DFT results

ZrMoSe4 in C2/m | PBEsol+DMFT | electronic heat capacity coefficient 29.292 mJ/(mol K²)
CuIn6Sc7Se14 in R3 | a learned potential, harmonic, on a structure that the potential relaxed and DFT didn't | MLIP ratio of the top to the bottom of the first phonon gap (1 if gapless) 1.05 | vibrational zero-point energy calculated with a machine learning force field 24.6 meV/atom | vibrational contribution to the entropy at T = 298 K (ML potential) 1142 J/(mol K)
Au2Mg2Sn2Sr in R-3m | DFT-r2SCAN | energy above the convex hull 46 meV/atom | energy of cohesion 3.22 eV per atom | DOS at the Fermi level 0.23 per eV per atom | bare electronic specific heat coefficient γ 3.78 mJ/(mol K²) | crystallographic density D_x 7.62 g/cm³ | E_form (SOC) -0.572 eV per atom
Al9MgNi3 in C2/m | DFT-r2SCAN | energy above the convex hull 54 meV/atom | energy of cohesion 4.02 eV per atom | DOS at the Fermi level 0.26 per eV per atom | bare electronic specific heat coefficient γ 7.9 mJ/(mol K²) | crystallographic density D_x 3.90 g/cm³
ordered W0.5Mo0.5Rh in I4/mmm | DFT-r2SCAN | energy above the convex hull 25 meV/atom | energy of cohesion 6.29 eV per atom | DOS at the Fermi level 0.45 per eV per atom | bare electronic specific heat coefficient γ 2.12 mJ/(mol K²) | crystallographic density D_x 13.85 g/cm³ | E_form (SOC) -0.165 eV per atom
CuGeAsTe in R3m | r2SCAN+rVV10 | energy above the convex hull 50 meV/atom | energy of cohesion 3.48 eV per atom | DOS at the Fermi level 0.25 per eV per atom | bare electronic specific heat coefficient γ 2.40 mJ/(mol K²) | crystallographic density D_x 5.81 g/cm³ | E_form (SOC) -0.035 eV per atom
BaOsGa3 in Pm-3m | DFT-r2SCAN | energy above the convex hull 0.0 meV/atom | energy of cohesion 4.20 eV per atom | DOS at the Fermi level 0.37 per eV per atom | bare electronic specific heat coefficient γ 4.40 mJ/(mol K²) | crystallographic density D_x 7.82 g/cm³ | E_form (SOC) -0.464 eV per atom
NbO4Sr2 in I4/mmm | PBEsol+DMFT | electronic heat capacity coefficient 13.265 mJ/(mol K²)
AgBaP in P63/mmc | r2SCAN+rVV10 | phonon entropy S_ph(50 K) 18.3 J/(mol K) | phonon entropy S_ph(100 K) 49.2 J/(mol K) | phonon entropy S_ph(200 K) 92.7 J/(mol K) | phonon entropy S_ph(298 K) 120.9 J/(mol K) | phonon entropy S_ph(600 K) 171.9 J/(mol K) | phonon entropy S_ph(1000 K) 210.0 J/(mol K)
B4HfTa in P6/mmm | PET-OMAD-S (machine-learned potential) | lowest optical phonon frequency at Γ (imaginary shown as negative) 136.1 cm^-1 | coefficient of linear expansion at 300 K averaged over the three principal axes 8.078 ppm/°C | Grüneisen γ(300 K) 1.982 | heat capacity at constant pressure (300 K) 101.46 J/(mol K) | standard entropy at 298.15 K 93.60 J/(mol K)
Al2GaNP2 in Imm2 | DFT-r2SCAN | lowest optical phonon frequency at Γ (imaginary shown as negative) 118.6 cm^-1 | coefficient of linear expansion at 300 K averaged over the three principal axes 4.311 ppm/°C | Grüneisen γ(300 K) 0.734 | heat capacity at constant pressure (300 K) 119.70 J/(mol K) | standard entropy at 298.15 K 119.10 J/(mol K)
Mg4In14Sb17 in Cm, temperature: melting, phases: both | ab initio molecular dynamics (r2SCAN+rVV10, at a learned potential's melting point) | ΔH_fus (AIMD) 798 kJ/mol | ΔV_fus/V_solid -10.2 % | melt density from ab initio molecular dynamics at the calculated melting temperature 5.83 g/cm³ | electronic DOS at E_F of the melt from ab initio molecular dynamics at the calculated melting temperature 0.43 per eV and atom | AIMD crystal volume at the calculated melting temperature 34.24 Å³/atom
Ni5SnTe2 in I4/mmm | r2SCAN+rVV10 | energy above the convex hull 0.0 meV/atom | energy of cohesion 4.34 eV per atom | DOS at the Fermi level 0.47 per eV per atom | bare electronic specific heat coefficient γ 8.80 mJ/(mol K²) | crystallographic density D_x 8.24 g/cm³ | E_form (SOC) -0.208 eV per atom
H6LiMn3O24Se8 in R-3 | r2SCAN+U | C_V,m at 50 K 151 J/(mol K) | C_V,m at 100 K 328 J/(mol K) | C_V,m at 200 K 559 J/(mol K) | C_V,m at 298 K 697 J/(mol K) | C_V,m at 600 K 886 J/(mol K) | C_V,m at 1000 K 966 J/(mol K)
NbCu2Al in Fm-3m | PBEsol+DMFT | electronic heat capacity coefficient 6.820 mJ/(mol K²)
Co5W in P-62m, at the lattice parameters of CuCo5 | PBEsol+DMFT | electronic heat capacity coefficient 35.424 mJ/(mol K²)
AlIrNiTa in F-43m | DFT-r2SCAN | energy above the convex hull 82 meV/atom | energy of cohesion 6.46 eV per atom | DOS at the Fermi level 0.62 per eV per atom | bare electronic specific heat coefficient γ 5.80 mJ/(mol K²) | crystallographic density D_x 13.33 g/cm³ | E_form (SOC) -0.628 eV per atom
B4Ir4Nd in P42/n | DFT-r2SCAN (remark: 4f levels left out) | energy above the convex hull 0.0 meV/atom | DOS at the Fermi level 0.26 per eV per atom | bare electronic specific heat coefficient γ 5.40 mJ/(mol K²) | crystallographic density D_x 13.63 g/cm³ | E_form (SOC) -0.612 eV per atom
FFeRh in P2/m | DFT-r2SCAN | energy above the convex hull 408 meV/atom | energy of cohesion 4.52 eV per atom | DOS at the Fermi level 0.51 per eV per atom | bare electronic specific heat coefficient γ 3.57 mJ/(mol K²) | crystallographic density D_x 7.99 g/cm³
ZrAl3-type Pd3In in I4/mmm | DFT-r2SCAN | C_V,m at 50 K 38.4 J/(mol K) | C_V,m at 100 K 74.4 J/(mol K) | C_V,m at 200 K 92.4 J/(mol K) | C_V,m at 298 K 96.4 J/(mol K) | C_V,m at 600 K 98.8 J/(mol K) | C_V,m at 1000 K 99.6 J/(mol K)
Zr2PdAu3 in P4mm | DFT-r2SCAN | energy above the convex hull 0.0 meV/atom | energy of cohesion 5.02 eV per atom | DOS at the Fermi level 0.34 per eV per atom | bare electronic specific heat coefficient γ 4.86 mJ/(mol K²) | crystallographic density D_x 13.29 g/cm³ | E_form (SOC) -0.755 eV per atom
TbNi4Si in Cmmm | DFT-r2SCAN | C_V,m at 50 K 32.4 J/(mol K) | C_V,m at 100 K 82.8 J/(mol K) | C_V,m at 200 K 124.8 J/(mol K) | C_V,m at 298 K 137.4 J/(mol K) | C_V,m at 600 K 146.4 J/(mol K) | C_V,m at 1000 K 148.2 J/(mol K)
Fe3NiY6 in R-3m, double counting: fixed, bands: r2scan, kelvin: 600 | r2SCAN+DMFT at 600 K with a fixed double counting | spectral weight on magnetic ions normalised to the total at the poorer edge of the DMFT energy gap, assigned 0 if there is no gap or a broad band sets it 0.00 % | electronic heat capacity coefficient by DMFT 63 mJ/(mol K²)
GaIn2Nb5 in I4/mcm | DFT-r2SCAN | energy above the convex hull 33 meV/atom | energy of cohesion 5.15 eV per atom | DOS at the Fermi level 0.53 per eV per atom | bare electronic specific heat coefficient γ 10.08 mJ/(mol K²) | crystallographic density D_x 8.62 g/cm³
Ni7Pt in Fm-3m | DFT-r2SCAN | phonon entropy S_ph(50 K) 12.8 J/(mol K) | phonon entropy S_ph(100 K) 61.6 J/(mol K) | phonon entropy S_ph(200 K) 160.8 J/(mol K) | phonon entropy S_ph(298 K) 232.0 J/(mol K) | phonon entropy S_ph(600 K) 365.6 J/(mol K) | phonon entropy S_ph(1000 K) 466.4 J/(mol K)
SnGe5Si4 in I-4 | r2SCAN, harmonic, at constant volume | lattice specific heat at 298 K in the harmonic approximation (r2SCAN) 219 J/(mol K)
B2 ruthenium monosilicide (RuSi), applied [110]–[001] shear of +3.38% | PBEsol+DMFT | electronic heat capacity coefficient 0.480 mJ/(mol K²)
V3S4 in C2/m | DFT-r2SCAN | energy above the convex hull 0.0 meV/atom | energy of cohesion 4.99 eV per atom | DOS at the Fermi level 0.07 per eV per atom | bare electronic specific heat coefficient γ 1.19 mJ/(mol K²) | crystallographic density D_x 4.01 g/cm³
Ba2LaAuO6 in C2/m, element: Au | r2SCAN, harmonic | r2SCAN ratio of the top to the bottom of the first phonon gap (1 if gapless) 1.14 | ZPVE (r²SCAN) 51.4 meV/atom | vib. entropy (298 K, r2SCAN) 273 J/(mol K) | Au phonon band center from r2SCAN 206 cm^-1 | r²SCAN average force constant of gold 754 N/m | r2SCAN rms vibrational amplitude of Au per Cartesian direction at 0 K 0.0251 Å
RuSc2Si2 in C2/m | DFT-r2SCAN | phonon entropy S_ph(50 K) 5.5 J/(mol K) | phonon entropy S_ph(100 K) 29.5 J/(mol K) | phonon entropy S_ph(200 K) 83.0 J/(mol K) | phonon entropy S_ph(298 K) 124.5 J/(mol K) | phonon entropy S_ph(600 K) 206.5 J/(mol K) | phonon entropy S_ph(1000 K) 268.5 J/(mol K)
C2CoLa in Cc | DFT-r2SCAN | energy above the convex hull 0.0 meV/atom | energy of cohesion 6.28 eV per atom | DOS at the Fermi level 0.08 per eV per atom | bare electronic specific heat coefficient γ 0.80 mJ/(mol K²) | crystallographic density D_x 6.82 g/cm³
AuORb in I4/mmm | DFT-r2SCAN | C_V,m at 50 K 33.3 J/(mol K) | C_V,m at 100 K 48.3 J/(mol K) | C_V,m at 200 K 60.6 J/(mol K) | C_V,m at 298 K 66.6 J/(mol K) | C_V,m at 600 K 72.3 J/(mol K) | C_V,m at 1000 K 73.8 J/(mol K)